PBEsol+DMFT run on ordered Ti₀.₂₅Zr₀.₇₅S₁.₂₅Se₀.₇₅ (space group No. 156) finished: largest persistent d-electron local moment in the paramagnet = 0.039 μB, maximum equal-time d-shell moment = 1.427 μB
PBEsol+DMFT run on Mn₂Fe₅Ga (space group No. 139) finished: largest persistent d-electron local moment in the paramagnet = 2.311 μB, maximum equal-time d-shell moment = 2.597 μB
PBEsol+DMFT run on Ba₃FeSn₂O₉ (space group No. 164), neutral V_Ba (site 1 of 2), 30-site supercell finished: largest persistent d-electron local moment in the paramagnet = 3.087 μB, maximum equal-time d-shell moment = 3.331 μB
PBEsol+DMFT run on Co₂Pt (110) (space group No. 139), 5.6 Å thick film finished: largest persistent d-electron local moment in the paramagnet = 1.395 μB, maximum equal-time d-shell moment = 1.830 μB, m*/m_band = 3.292
PBEsol+DMFT run on Fe₂CrCSn (space group No. 123), uniaxial [001] strain of +3% finished: largest persistent d-electron local moment in the paramagnet = 1.339 μB, maximum equal-time d-shell moment = 2.405 μB, m*/m_band = 3.387
PBEsol+DMFT run on L12 FePd₃, (110) biaxial strain, ε = +3% finished: largest persistent d-electron local moment in the paramagnet = 3.033 μB, maximum equal-time d-shell moment = 3.128 μB
PBEsol+DMFT run on TiNbO₄ (space group No. 51), neutral V_O (next to 3 Ti), 24-site supercell finished: largest persistent d-electron local moment in the paramagnet = 0.426 μB, maximum equal-time d-shell moment = 1.469 μB
PBEsol+DMFT run on NiBiTe (100) (space group No. 31), 11.9 Å thick film finished: largest persistent d-electron local moment in the paramagnet = 0.127 μB, maximum equal-time d-shell moment = 0.985 μB, m*/m_band = 1.228